Q: What does r2SCAN+U give for tetragonal Sr2MnO3F (space group P4/nmm, No. 129) (at 300 K)?
A: The frequency below which heat is carried in 100 nm grains (50%) is 99 cm-1 and the frequency below which heat is carried in 100 nm grains (90%) is 378 cm-1.

Q: What does r²SCAN give for La2PtO4 (space group Cmce) (at 300 K)?
A: The frequency below which heat is carried in 100 nm grains (50%) is 79 cm-1 and the frequency below which heat is carried in 100 nm grains (90%) is 340 cm-1.

Q: What does r²SCAN give for orthorhombic Tb2TiO5 (at 300 K)?
A: The frequency below which heat is carried in 100 nm grains (50%) is 76 cm-1 and the frequency below which heat is carried in 100 nm grains (90%) is 264 cm-1.

Task: estimate the r²SCAN result for monoclinic ZnSiP (space group C2/m, No. 12) (at 300 K).
Answer: frequency below which heat is carried in 100 nm grains (50%) 130 cm-1 and frequency below which heat is carried in 100 nm grains (90%) 278 cm-1

Task: estimate the r²SCAN result for tetragonal YAgSe2 (space group P-42_1m, No. 113) (at 300 K).
Answer: frequency below which heat is carried in 100 nm grains (50%) 44 cm-1 and frequency below which heat is carried in 100 nm grains (90%) 155 cm-1

Task: estimate the r2SCAN+rVV10 result for tetragonal Ba5PtSe4 (space group I4/mmm, No. 139) (at 600 K).
Answer: frequency below which heat is carried in 100 nm grains (50%) 54 cm-1 and frequency below which heat is carried in 100 nm grains (90%) 99 cm-1

Q: What does r2SCAN+rVV10 give for HfP2Se6 (space group R3) (at 600 K)?
A: The frequency below which heat is carried in 100 nm grains (50%) is 34 cm-1 and the frequency below which heat is carried in 100 nm grains (90%) is 73 cm-1.

Task: estimate the r²SCAN result for Y2Si3O3N4 melilite (at 600 K).
Answer: frequency below which heat is carried in 100 nm grains (50%) 101 cm-1 and frequency below which heat is carried in 100 nm grains (90%) 699 cm-1

Task: estimate the r²SCAN result for monoclinic YAgSeS (space group P2_1, No. 4) (at 300 K).
Answer: frequency below which heat is carried in 100 nm grains (50%) 49 cm-1 and frequency below which heat is carried in 100 nm grains (90%) 148 cm-1

Task: estimate the r²SCAN result for rhombohedral BaPt(BO3)2 (space group R-3, No. 148) (at 300 K).
Answer: frequency below which heat is carried in 100 nm grains (50%) 71 cm-1 and frequency below which heat is carried in 100 nm grains (90%) 172 cm-1

Task: estimate the r2SCAN+U result for monoclinic La2TiVO6 (space group P2_1/c, No. 14) (at 300 K).
Answer: frequency below which heat is carried in 100 nm grains (50%) 65 cm-1 and frequency below which heat is carried in 100 nm grains (90%) 247 cm-1

Q: What does r²SCAN give for YScO2S (space group P4mm) (at 300 K)?
A: The frequency below which heat is carried in 100 nm grains (50%) is 100 cm-1 and the frequency below which heat is carried in 100 nm grains (90%) is 343 cm-1.

Task: estimate the r2SCAN+U result for NiCrO(PO4) (space group C2/c) (at 300 K).
Answer: frequency below which heat is carried in 100 nm grains (50%) 128 cm-1 and frequency below which heat is carried in 100 nm grains (90%) 267 cm-1

Q: What does r2SCAN+U give for hexagonal YVO3 (space group P6_3cm, No. 185) (at 300 K)?
A: The frequency below which heat is carried in 100 nm grains (50%) is 94 cm-1 and the frequency below which heat is carried in 100 nm grains (90%) is 194 cm-1.

Q: What does r2SCAN+rVV10 give for orthorhombic BaY2Te4 (space group Cmcm, No. 63) (at 300 K)?
A: The frequency below which heat is carried in 100 nm grains (50%) is 51 cm-1 and the frequency below which heat is carried in 100 nm grains (90%) is 124 cm-1.

Task: estimate the r²SCAN result for monoclinic CuMg(SO4)2 (space group P2_1/c, No. 14) (at 300 K).
Answer: frequency below which heat is carried in 100 nm grains (50%) 76 cm-1 and frequency below which heat is carried in 100 nm grains (90%) 221 cm-1

Q: What does r²SCAN give for BaSnTeO6 (space group P-31c) (at 600 K)?
A: The frequency below which heat is carried in 100 nm grains (50%) is 69 cm-1 and the frequency below which heat is carried in 100 nm grains (90%) is 250 cm-1.

Q: What does r2SCAN+U give for tetragonal MnHfSnO6 (space group P4_2nm, No. 102) (at 300 K)?
A: The frequency below which heat is carried in 100 nm grains (50%) is 97 cm-1 and the frequency below which heat is carried in 100 nm grains (90%) is 245 cm-1.

Q: What does r²SCAN give for monoclinic Ca2ZnPN (space group P2_1/m, No. 11) (at 600 K)?
A: The frequency below which heat is carried in 100 nm grains (50%) is 80 cm-1 and the frequency below which heat is carried in 100 nm grains (90%) is 207 cm-1.

Task: estimate the r2SCAN+rVV10 result for Cu2HgGeTe2Se2 (space group C2) (at 300 K).
Answer: frequency below which heat is carried in 100 nm grains (50%) 42 cm-1 and frequency below which heat is carried in 100 nm grains (90%) 96 cm-1

Q: What does r²SCAN give for orthorhombic ordered MgGe0.5Si0.5N2 (space group Pmn2_1, No. 31) (at 300 K)?
A: The frequency below which heat is carried in 100 nm grains (50%) is 147 cm-1 and the frequency below which heat is carried in 100 nm grains (90%) is 336 cm-1.

Q: What does r²SCAN give for triclinic PtRhF6 (space group P-1, No. 2) (at 300 K)?
A: The frequency below which heat is carried in 100 nm grains (50%) is 76 cm-1 and the frequency below which heat is carried in 100 nm grains (90%) is 174 cm-1.

Q: What does r2SCAN+U give for monoclinic Y2FeCrO6 (space group P2_1/c, No. 14) (at 300 K)?
A: The frequency below which heat is carried in 100 nm grains (50%) is 90 cm-1 and the frequency below which heat is carried in 100 nm grains (90%) is 268 cm-1.

Q: What does r²SCAN give for monoclinic K3Eu(PO4)2 (space group P2_1/m, No. 11) (at 300 K)?
A: The frequency below which heat is carried in 100 nm grains (50%) is 54 cm-1 and the frequency below which heat is carried in 100 nm grains (90%) is 195 cm-1.